Computed values

Mg2GaAl3O8 (C2/m) / MACE-MPA-0 (machine-learned potential) / unit cell volume: 275.2 Å³ / number of formula units Z: 2
2H-MoTe2 (P63/mmc) / r2SCAN+rVV10 / unit-cell volume: 154.1 Å³ / number of atoms in the cell: 6
Sr5C4S (Cm) / r2SCAN+rVV10 / volume of the unit cell: 553.6 Å³ / number of atoms in the cell: 20
NiFeCu2O4 (No. 13) / PBE+U / cell volume V (16 atoms): 184.0 Å³ / volume per atom: 11.50 Å³
CuSn4 (P4/nbm) / DFT (PBEsol) / conventional cell volume (Z = 2): 233.4 Å³ / volume per atom: 23.34 Å³
Ni5Ga3 (Cmmm) / MACE-MPA-0 (machine-learned potential) / unit-cell volume (Z = 2): 190.9 Å³ / volume per atom: 11.93 Å³
VSeBr (No. 11) / HSE06+D3(BJ) / unit cell volume: 129.7 Å³ / number of formula units Z: 2 / volume per atom: 21.61 Å³
CaTi2O4 (Cmcm) / r2SCAN meta-GGA / cell volume V (Z = 4): 299.0 Å³